- Pd-Cu-Ag compound Pd₅Cu₅Ag₂ (P1̄): r²SCAN Bader volume averaged over Pd sites 15.8 Å^3, Bader volume averaged over Cu sites 11.7 Å^3, Bader volume averaged over Ag sites 15.1 Å^3
- barium nickel selenide (BaNiSe₂) (P4/nmm): r²SCAN bulk resistivity times mean free path along the axis where the product is largest 408 ×10⁻¹⁶ Ω m²